Computed values

compound & symmetry & method & conventional cell volume [Å³] & number of atoms in the cell & volume per atom [Å³] \\
\hline
Sr2CaLaIr & P4/mmm & HISS & 204.3 & 5 & 40.85 \\